Simulation summary

r2SCAN+rVV10 run on monoclinic Eu2Cd2As3 in #12 finished: CIE L* = 67, a* value = 0.00, b* = -3, CIELAB chroma C* = 3
r2SCAN run on monoclinic MgPd2Ag2 in #12 finished: CIE L* = 78, a* value = 2, b* = 3, CIELAB chroma C* = 4
r2SCAN run on tetragonal Ba2RhGa7 in #115 finished: CIE L* = 82, a* value = -1, b* = 7, CIELAB chroma C* = 7
r2SCAN run on orthorhombic BaMg2Au in #63 finished: CIE L* = 79, a* value = 1, b* = -10, CIELAB chroma C* = 10